crystal	space group	system	theory	result
orthorhombic perovskite scandium aluminate	-	Cl at an interstitial site	r2SCAN, against HSE06's band edges	donor energy level below the bottom of the conduction band 3.63 eV; acceptor transition level relative to the valence band maximum 2.94 eV; deepest defect transition level, from the nearer of the VBM and CBM 2.94 eV
pyrochlore Sc2Si2O7	Fd-3m	interstitial S	r2SCAN, against HSE06's band edges	donor energy level below the bottom of the conduction band 3.05 eV; acceptor transition level relative to the valence band maximum 4.29 eV; deepest defect transition level, from the nearer of the VBM and CBM 2.62 eV
ordered Mg₀.₅Zn₀.₅O	P3m1, No. 156	Cu-for-Mg substitution	r2SCAN, against HSE06's band edges	donor energy level below the bottom of the conduction band 2.55 eV; acceptor transition level relative to the valence band maximum 3.00 eV; deepest defect transition level, from the nearer of the VBM and CBM 0.99 eV
hexachlorobenzene (C₆Cl₆)	-	B-for-C substitution	r2SCAN+rVV10, against HSE06's band edges	donor energy level below the bottom of the conduction band 4.33 eV; acceptor transition level relative to the valence band maximum 2.22 eV; deepest defect transition level, from the nearer of the VBM and CBM 2.22 eV; acceptor-related emission peak energy 2.09 eV; defect capture barrier E_b (classical) 7.17 eV